Simulation summary

Task: estimate the GGA-PBE result for half-Heusler LiMgSb.
Answer: ρ 3.46 g/cm³, decomposition energy (negative if stable) 184 meV atom⁻¹ and cohesive energy of the solid 2.32 eV per atom

Q: What does GGA-PBE give for CsCl-type FeRh?
A: The ρ is 9.85 g/cm³, the decomposition energy (negative if stable) is -25 meV atom⁻¹, the cohesive energy of the solid is 5.39 eV per atom and the density of states at the Fermi energy is 0.35 per eV per atom.

Task: estimate the r2SCAN+rVV10 result for BeTe4Zn3 (P-43m, #215).
Answer: ρ 5.58 g/cm³, decomposition energy (negative if stable) 12 meV atom⁻¹ and cohesive energy of the solid 2.87 eV per atom

Task: estimate the r²SCAN result for Mg3O11Ta6 (P-3m1, #164).
Answer: ρ 9.38 g/cm³, decomposition energy (negative if stable) 2 meV atom⁻¹ and cohesive energy of the solid 6.89 eV per atom

Task: estimate the r²SCAN result for S2ScY (R-3m, #166).
Answer: ρ 4.24 g/cm³, decomposition energy (negative if stable) 13 meV atom⁻¹, cohesive energy of the solid 5.69 eV per atom and density of states at the Fermi energy 0.49 per eV per atom

Q: What does r²SCAN give for F2Fe2OS2Sr2 (I4/mmm, #139)?
A: The ρ is 4.62 g/cm³, the decomposition energy (negative if stable) is 29 meV atom⁻¹ and the cohesive energy of the solid is 4.98 eV per atom.

Q: What does r²SCAN give for B2Be3Os (R3m, #160)?
A: The ρ is 8.34 g/cm³, the cohesive energy of the solid is 5.24 eV per atom and the density of states at the Fermi energy is 0.09 per eV per atom.

Q: What does r²SCAN give for BaCrO6RuSr (F-43m, #216)?
A: The ρ is 6.48 g/cm³, the decomposition energy (negative if stable) is 26 meV atom⁻¹ and the cohesive energy of the solid is 5.46 eV per atom.